Computed values

BaGe2 (Pnma), interstitial H, in the growth that favours it most by r²SCAN with HSE06 band edges => defect formation energy at the valence band maximum (q = +1) 0.89 eV, defect formation energy at the valence band maximum (q = 0) 1.69 eV, defect formation energy at the valence band maximum (q = -1) 2.01 eV
Zr₃Se₂ (I4/mmm) by r²SCAN+rVV10 => electric field gradient Vzz at Se 3.48 ×10²¹ V/m², quadrupole asymmetry parameter for selenium 0.00
OsBi₃O₇ (P2₁) by r2SCAN => paramagnetic Curie temperature θp -612 K
AlSr₃Sb₃ (Cmce), self-localized electron by r²SCAN+rVV10 (remark: no self-trapped carrier was found) => self-trapping energy EST 0.00 eV
Zr₅Na₄O₁₂ (P-3m1) by r²SCAN + SOC => r2SCAN Eg w/ SOC 3.04 eV
Al₀.₅₆Hf₀.₄₄O₀.₆₉N₀.₆₉ glass by r²SCAN+rVV10 (remark: a learned potential made the glass) => phonon heat capacity Cv(500 K) in the harmonic approximation 0.445 kJ/(kg K), phonon heat capacity Cv(600 K) in the harmonic approximation 0.465 kJ/(kg K)
Pt₃Pd₁₂Mg (P4/mmm) by r2SCAN => mean Bader atomic volume of magnesium 5.3 Å3, mean Bader atomic volume of palladium 15.4 Å3, mean Bader atomic volume of platinum 16.9 Å3
Hg₂Cd₂MgTe₅ (R3m), biaxially strained by -1% in the (0001) plane by PBEsol => strain energy 1.556 meV/atom, mean in-plane stress (negative in compression) -0.735 GPa
YTlLiBr₅ (C2/c) by r²SCAN+rVV10 => energy above hull (E_hull) 44 meV/atom, cohesive energy (E_coh) 3.68 eV atom⁻¹, mass density 4.46 g/cm^3, formation energy with SOC -1.690 eV atom⁻¹
WMn₂Si (Ama2) by MACE-MPA-0 (machine-learned potential) => ΔHf -0.22 eV atom⁻¹
AuBaGe₃ (I4mm) by PBEsol + SOC => ρ(300 K) 19.0 μΩ·cm
amorphous La2Hf2O7, Mo on Hf's site, mean over sites, Fermi level at the valence band's top, against bcc Mo and hcp Hf by r2SCAN (remark: the same calculation in HSE06 failed its lab check; a learned potential made the glass) => E_f (q = +2) 1.30 eV, E_f (q = +1) 3.07 eV, E_f (q = 0) 5.48 eV, E_f (q = -1) 8.44 eV